Calculated properties

* monoclinic Na2O2·2H2O (space group C2/m): r2SCAN+rVV10 total magnetic moment per atom 0.0 μB per atom
* Ru2FeSn (space group Fm-3m), (110) surface, 8.7 Å film: DFT (PBE) total magnetic moment per atom 0.9 μB per atom